AgAl$_2$CuS$_4$ (I$\bar{4}$, #82) (temperature: 600, bands: hse06, carriers: holes, doping: 19) was studied in AMSET without the carriers' screening of phonons (r2SCAN's bands fitted to HSE06's, with spin-orbit coupling), where its hole mobility at 600 K (AMSET) equals 2 cm²/(V s), its AMSET hole mobility along the second-best axis at 600 K equals 2 cm²/(V s), its Fröhlich scattering fraction for holes in the impurity-free crystal at 600 K equals 96 %, its 1/τ$_{POP}$ (holes, pure crystal, 600 K) equals 254.3 per ps, its AMSET carrier mobility at a p-type doping level of 10¹⁹ cm⁻³ and T = 600 K equals 2 cm²/(V s) and its electrical conductivity σ computed with AMSET for 10¹⁹ cm⁻³ hole doping at 600 K equals 3 S/cm.